MgO₃Zn₂ (No. 71) was studied in DFT-HSE06, where its cell volume V (Z = 2) equals 127.9 Å³.